First-principles data

## TlClO3 (space group R3m)
r2SCAN results
field gradient Vzz (O): 18.6 ×10²¹ V/m²
field gradient's asymmetry (O): 0.08
quadrupole coupling size (O): 11.5 MHz
highest NQR line (O): 3.46 MHz

## ordered Sr0.25Ca0.75Ag (space group Pmm2, No. 25)
r2SCAN results
field gradient Vzz (Sr): -0.07 ×10²¹ V/m²
field gradient's asymmetry (Sr): 0.83
quadrupole coupling size (Sr): 0.509 MHz
highest NQR line (Sr): 0.080 MHz